First-principles data

Hg2AsBr in R3m; GGA-PBEsol; cell volume (hexagonal axes, Z = 3) 375.7 Å³; volume per atom 31.31 Å³
Ca4Ni9O17 in C2; PBE+U; unit cell volume (60 atoms) 682.8 Å³; volume per atom 11.38 Å³